Formula; Space group; Method; Remark; Magnetic moment [μB per formula unit]
Ga₅NiU; P4/mmm, tetragonal; r²SCAN; -; 0.00
Be₂CaO₃; Cmc2₁, orthorhombic; HSE; -; 0.00
TaBa₂P₃; Cmcm, orthorhombic; r²SCAN; -; 0.00
Ba2Cu2CoO2S2; I4/mmm; r²SCAN; -; 0.00
KOH; Cmc21; r²SCAN; -; 0.00
Ag₂BaSiS₄; I-42m, tetragonal; HSE; -; 0.00
Mg2Tc(BF4)6; R-3; r2SCAN+rVV10; the magnetic order is undecided; 5.00
ScFe3B2; P6/mmm; r²SCAN; -; 4.69
VFe2B4; Immm; BEEF-vdW; other calculations of this phase find no net moment; 2.33
CeUZn2Sb2O2; P4mm; r²SCAN; -; 3.99
Ta2VCo6Ni3; R3m; GGA-PBEsol; another spin order may be lower; 1.75
Mn3Pt2PdNi6; Pmm2; HSE; another spin order may be lower; 17.25